Simulation summary

Within HSE06 + spin-orbit coupling, the Si$_{0.3125}$Ge$_{0.6875}$/Si$_{0.6875}$Ge$_{0.3125}$ heterojunction, coherently strained to (110)-oriented Si is found to have an electron barrier from the first layer into the second of -0.0470 eV, a hole barrier from the first layer into the second of 0.402 eV, a calculated first layer's gap of 0.492 eV and a calculated second layer's gap of 0.848 eV.

Within HSE06 + spin-orbit coupling, the AlAs$_{0.125}$Sb$_{0.875}$/GaP$_{0.0625}$Sb$_{0.9375}$ heterojunction, coherently strained to (001)-oriented GaSb is found to have an electron barrier from the first layer into the second of -0.479 eV, a hole barrier from the first layer into the second of -0.500 eV, a calculated first layer's gap of 1.508 eV and a calculated second layer's gap of 0.529 eV.

Within HSE06 + spin-orbit coupling, In0.3125Ga0.6875As0.375Sb0.625/In0.5625Al0.4375As0.125Sb0.875 on InAs(001) is found to have an electron barrier from the first layer into the second of 0.637 eV, a hole barrier from the first layer into the second of -0.0549 eV, a calculated first layer's gap of 0.308 eV and a calculated second layer's gap of 0.890 eV.

the Al$_{0.125}$Ga$_{0.875}$N/Al$_{0.625}$Ga$_{0.375}$N heterojunction, coherently strained to (0001)-oriented AlN was studied in HSE06 + spin-orbit coupling, where its electron barrier from the first layer into the second equals 0.629 eV, its calculated first layer's gap equals 3.584 eV and its calculated second layer's gap equals 4.692 eV.

the Hg$_{0.4375}$Zn$_{0.5625}$Te/magnesium telluride heterojunction, coherently strained to (110)-oriented CdTe was studied in HSE06 + spin-orbit coupling, where its electron barrier from the first layer into the second equals 1.451 eV, its hole barrier from the first layer into the second equals 0.954 eV, its calculated first layer's gap equals 0.485 eV and its calculated second layer's gap equals 2.891 eV.

Within HSE06 + spin-orbit coupling, the AlAs$_{0.9375}$P$_{0.0625}$/In$_{0.625}$Ga$_{0.375}$P heterojunction, coherently strained to (001)-oriented GaAs is found to have an electron barrier from the first layer into the second of -0.096 eV, a hole barrier from the first layer into the second of -0.146 eV, a calculated first layer's gap of 1.987 eV and a calculated second layer's gap of 1.745 eV.

the Al$_{0.875}$Ga$_{0.125}$P/Al$_{0.4375}$Ga$_{0.5625}$P heterojunction, coherently strained to (001)-oriented Al$_{0.875}$Ga$_{0.125}$P was studied in HSE06 + spin-orbit coupling, where its electron barrier from the first layer into the second equals 0.238 eV, its hole barrier from the first layer into the second equals -0.273 eV, its calculated first layer's gap equals 2.245 eV and its calculated second layer's gap equals 2.210 eV.

Within HSE06 + spin-orbit coupling, the Ge$_{0.90625}$Sn$_{0.09375}$/Si$_{0.25}$Ge$_{0.75}$ heterojunction, coherently strained to (001)-oriented Ge is found to have an electron barrier from the first layer into the second of -0.0208 eV, a hole barrier from the first layer into the second of 0.349 eV, a calculated first layer's gap of 0.459 eV and a calculated second layer's gap of 0.788 eV.

the Al$_{0.5}$Ga$_{0.5}$Sb/indium arsenide heterojunction, coherently strained to (001)-oriented In$_{0.0625}$Ga$_{0.9375}$Sb was studied in HSE06 + spin-orbit coupling, where its electron barrier from the first layer into the second equals -1.291 eV, its hole barrier from the first layer into the second equals 0.325 eV, its calculated first layer's gap equals 1.189 eV and its calculated second layer's gap equals 0.223 eV.

the Ge$_{0.90625}$Sn$_{0.09375}$/Si$_{0.1875}$Ge$_{0.8125}$ heterojunction, coherently strained to (001)-oriented Ge was studied in HSE06 + spin-orbit coupling, where its electron barrier from the first layer into the second equals 0.049 eV, its hole barrier from the first layer into the second equals 0.316 eV, its calculated first layer's gap equals 0.459 eV and its calculated second layer's gap equals 0.824 eV.

ZnSe/ZnSe0.875Te0.125 on ZnSe(001) was studied in HSE06 + spin-orbit coupling, where its electron barrier from the first layer into the second equals 0.019 eV, its hole barrier from the first layer into the second equals -0.272 eV, its calculated first layer's gap equals 2.323 eV and its calculated second layer's gap equals 2.071 eV.

the gallium arsenide/Al$_{0.375}$Ga$_{0.625}$P$_{0.6875}$Sb$_{0.3125}$ heterojunction, coherently strained to (001)-oriented GaAs was studied in HSE06 + spin-orbit coupling, where its electron barrier from the first layer into the second equals 0.259 eV, its hole barrier from the first layer into the second equals -0.030 eV, its calculated first layer's gap equals 1.304 eV and its calculated second layer's gap equals 1.533 eV.